When Ra₃Mo₂O₆N₂ (#166) is calculated with r2SCAN, the E_above_hull is 0.0 meV atom⁻¹, the cohesive energy of the solid is 5.54 eV atom⁻¹, the ρ is 6.99 g/cm3 and the SOC-corrected formation energy is -2.289 eV atom⁻¹.
When the (110) face of MgNb₂O₄ (#57) (terminated by 2 Nb, with 3 O beneath, from the bulk band edges) is calculated with r2SCAN, the surface EA is 2.72 eV.
When calcium thioaluminate (#111) is calculated with PBEsol+D3(BJ) (remark: doubtful), the hole conductivity effective mass (directional harmonic mean) is 1.072 m₀.
We ran r²SCAN+U on Ca₂NiMnO₆ (#149) and found that its bulk modulus K is 118 GPa.
We ran HSE06 on K2SnSe3 (P-1) and found that its computed band-gap energy is 2.61 eV.
We ran r²SCAN+U on Mg₃₀CrVO₃₂ (#123) and found that its effective mass of electrons is 2.70 m₀.
When BaZnCr₂O₈ (#148) is calculated with r2SCAN, the 1D u_rms(Ba) at 298 K is 0.107 Å, the 1D u_rms(Zn) at 298 K is 0.095 Å, the 1D u_rms(Cr) at 298 K is 0.083 Å and the 1D u_rms(O) at 298 K is 0.109 Å.
We ran r²SCAN with HSE06 band edges on a sulfur substitutional on selenium (S_Se) in pyrite-type MgSe₂ (#205) and found that its PL FWHM (300 K, hole capture, initial charge -1) is 0.56 eV.
We ran r2SCAN on YB (#62) and found that its net spin moment is 0.00 μB per atom.
When K₂SrTa₂O₇ (#139) is calculated with r2SCAN, the bulk modulus K is 111 GPa.
When Ta₂WRh (#225) is calculated with vdW-DF-cx, the lowest ω_opt(Γ) (< 0 if imaginary) is 146.8 cm^-1.
When Mg2HgCdSe4 (I-42m) is calculated with r²SCAN+SOC, the intrinsic thermopower at 900 K with a scattering rate proportional to the density of states is -803 μV K⁻¹.
We ran r²SCAN+rVV10 on ordered Mg₀.₅Zn₀.₅Se (#62) and found that its energy spacing of the two uppermost valence bands is 0.00 eV.
When TlHgBrF2 (P21/m) is calculated with r²SCAN+rVV10, the energy spacing of the two uppermost valence bands is 0.09 eV.
When SrCa₈Ag₂ (#12) is calculated with r2SCAN, the E_above_hull is 89 meV atom⁻¹, the cohesive energy of the solid is 2.24 eV atom⁻¹ and the ρ is 2.44 g/cm3.
We ran r2SCAN on NaInTe₂ (#122) and found that its formation energy from the elements is -0.76 eV atom⁻¹.
When HfZrO₄(001) (P2₁) [ferroelectric hafnia (100)] on top of PtS(101) (P4₂/mmc) is calculated with r²SCAN+rVV10, the interfacial work of separation is 1.35 J m-2, the shortest interatomic distance across the interface is 2.13 Å and the interfacial dipole is 0.288 eV.
When Si₀.₆₈B₀.₁₇La₀.₁₅O₁.₈₄ glass is calculated with r²SCAN+rVV10 (remark: a learned potential made the glass), the optical dielectric constant is 2.44 and the static dielectric constant is 6.34.
When GaNb₂VO₈ (#18) is calculated with r2SCAN, the max. atomic moment is 1.43 μB, the magnetisation μ0M is 0.00 T and the E(lowest non-FM order) − E(FM) is -3 meV per magnetic atom.
We ran PET-OMAD-S (machine-learned potential) on ZrPdSi (P-6m2) and found that its mean atomic volume is 16.4 Å3/atom.
When TiSi (Cmcm) is calculated with r2SCAN, the highest phonon frequency ω_max is 475 cm^-1, the phonon band centre is 296 cm^-1, the Debye temperature from the mean phonon frequency is 568 K, the largest gap in the phonon spectrum is 25 cm^-1, the zero-point vibrational energy (ZPVE) is 55.1 meV atom⁻¹ and the specific isochoric heat capacity cv at T = 298 K is 0.549 J/g·K.
When Fr5PaO5 (C2/m) is calculated with r²SCAN+rVV10, the computed band-gap energy is 1.42 eV.
We ran r²SCAN with HSE06 band edges on S on N's site in Hf3O3N2 (Cm) (site 2a at 0.82 0 0.06) and found that its no. of unpaired e⁻ (charge +1) is 0.00, its no. of unpaired e⁻ (charge 0) is 1, its no. of unpaired e⁻ (charge -2) is 1 and its no. of unpaired e⁻ (charge -3) is 0.00.
We ran r²SCAN+rVV10 on Sn5Te7 (C2/m) and found that its centroid of the occupied Te 5p PDOS (EF = 0) is -2.58 eV.